Calculated properties

According to r²SCAN+U, infinite-layer LaNiO2 has a resistivity times mean free path along worst axis of 532 ×10⁻¹⁶ Ω m². At the DFT-r2SCAN level, LaAl3Ge2 (P63/mmc, no. 194) shows a resistivity times mean free path along worst axis of 21.0 ×10⁻¹⁶ Ω m². According to DFT-r2SCAN, Fe2RhCu (P4/mmm) has a resistivity times mean free path along worst axis of 8.89 ×10⁻¹⁶ Ω m² and a spin polarisation of current of 41 %. At the DFT-r2SCAN level, Hf3Re2Tl (P4/mmm, no. 123) shows a resistivity times mean free path along worst axis of 50.1 ×10⁻¹⁶ Ω m². According to DFT-r2SCAN, Sr2Pd3Ag (R-3m) has a resistivity times mean free path along worst axis of 20.9 ×10⁻¹⁶ Ω m². According to DFT-r2SCAN, ZrMoSi (Pnma, no. 62) has a resistivity times mean free path along worst axis of 27.7 ×10⁻¹⁶ Ω m². According to DFT-r2SCAN, Mg3Zn8Ga (R3m, no. 160) has a resistivity times mean free path along worst axis of 14.0 ×10⁻¹⁶ Ω m². At the DFT-r2SCAN level, Nb4Cr2Ga3C3 (C2/c, no. 15) shows a resistivity times mean free path along worst axis of 65.9 ×10⁻¹⁶ Ω m². According to DFT-r2SCAN, SrNi2Pt (R-3m, no. 166) has a resistivity times mean free path along worst axis of 73.8 ×10⁻¹⁶ Ω m². At the DFT-r2SCAN level, Ba6Ag5 (Immm, no. 71) shows a resistivity times mean free path along worst axis of 24.6 ×10⁻¹⁶ Ω m². At the r²SCAN+rVV10 level, BaPd2InSb (P4/nmm) shows a resistivity times mean free path along worst axis of 100 ×10⁻¹⁶ Ω m². At the DFT-r2SCAN level, Y3Pd7Ge4 (C2/m, no. 12) shows a resistivity times mean free path along worst axis of 28.8 ×10⁻¹⁶ Ω m². According to DFT-r2SCAN, BiRhTe (Pmn21) has a resistivity times mean free path along worst axis of 68.6 ×10⁻¹⁶ Ω m². At the r²SCAN+rVV10 level, Ca3In5Br12 (P-62m) shows a resistivity times mean free path along worst axis of 271 ×10⁻¹⁶ Ω m². According to DFT-r2SCAN, La3Sc2Ga4 (C2/m, no. 12) has a resistivity times mean free path along worst axis of 44.6 ×10⁻¹⁶ Ω m². According to DFT-r2SCAN, BaSrCa2Pd (P4/mmm, no. 123) has a resistivity times mean free path along worst axis of 29.3 ×10⁻¹⁶ Ω m². According to DFT-r2SCAN, ZrTi2 (Cmcm, no. 63) has a resistivity times mean free path along worst axis of 20.9 ×10⁻¹⁶ Ω m². At the r²SCAN+rVV10 level, SrAu2Sb2 (P21/m) shows a resistivity times mean free path along worst axis of 61.2 ×10⁻¹⁶ Ω m². According to DFT-r2SCAN, ZrCoSi3 (Cmmm) has a resistivity times mean free path along worst axis of 45.1 ×10⁻¹⁶ Ω m². According to DFT-r2SCAN, Mg6AgAu5 (Cmmm, no. 65) has a resistivity times mean free path along worst axis of 10.8 ×10⁻¹⁶ Ω m². At the DFT-r2SCAN level, BaGa2Sn4 (Cmmm) shows a resistivity times mean free path along worst axis of 30.6 ×10⁻¹⁶ Ω m². At the DFT-r2SCAN level, MoCrRuPt (Pmmm, no. 47) shows a resistivity times mean free path along worst axis of 9.43 ×10⁻¹⁶ Ω m² and a spin polarisation of current of -22 %. At the DFT-r2SCAN level, LaAgAl2 (R-3m, no. 166) shows a resistivity times mean free path along worst axis of 22.9 ×10⁻¹⁶ Ω m². According to DFT-r2SCAN, Ca2Ge2Si (C2/m, no. 12) has a resistivity times mean free path along worst axis of 74.4 ×10⁻¹⁶ Ω m². At the DFT-r2SCAN level, ZrTiSb (P4/nmm, no. 129) shows a resistivity times mean free path along worst axis of 34.2 ×10⁻¹⁶ Ω m². At the DFT-r2SCAN level, Zn2GaSiAs4 (I-42m, no. 121) shows a resistivity times mean free path along worst axis of 32.3 ×10⁻¹⁶ Ω m². According to DFT-r2SCAN, Sc7C5 (C2/m) has a resistivity times mean free path along worst axis of 53.0 ×10⁻¹⁶ Ω m². According to DFT-r2SCAN, CaGa2Al2 (I4/mmm, no. 139) has a resistivity times mean free path along worst axis of 32.7 ×10⁻¹⁶ Ω m². At the DFT-r2SCAN level, ZrV2Ni4As4 (Pm, no. 6) shows a resistivity times mean free path along worst axis of 194 ×10⁻¹⁶ Ω m². At the DFT-r2SCAN level, Cr3NiAs4 (P2/m, no. 10) shows a resistivity times mean free path along worst axis of 29.7 ×10⁻¹⁶ Ω m² and a spin polarisation of current of 26 %. At the DFT-r2SCAN level, BaMg2RhGa (P4/mmm, no. 123) shows a resistivity times mean free path along worst axis of 37.5 ×10⁻¹⁶ Ω m² and a spin polarisation of current of 21 %. According to DFT-r2SCAN, Sc4MgZn3 (P4/mmm, no. 123) has a resistivity times mean free path along worst axis of 25.4 ×10⁻¹⁶ Ω m².